1. Sr2YGa2S6F (P-421m): r²SCAN+rVV10 net magnetic moment 0.00 μB/formula unit